First-principles data

We ran r2SCAN's bands fitted to HSE06's (with spin-orbit coupling) on AuAlGeTe4 in I-4 (temperature: 600, bands: hse06, carriers: holes, doping: 19) and found that its HSE06 band gap of the underlying bands, including spin–orbit coupling is 0.66 eV.